First-principles data

Calculations on PbCd₂SeTe₂ (#8) (uniaxial [010] strain of -1.5%) with DFT-PBEsol yield a minimum optical phonon frequency ω_min at the Γ point (imaginary modes negative) of 19.53 1/cm, a relative permittivity εr (electronic contribution, averaged over directions) of 8.690 and a zero-frequency electronic refractive index (directional average) of 2.948. Calculations on K2TlCl3 (Immm) with HISS (remark: doubtful) yield a hole eff. mass (directional harmonic avg.) of 0.949 m₀.